Computed values

[r2SCAN] YPdZn (P-62m): density of states at the Fermi energy = 0.73 per eV per atom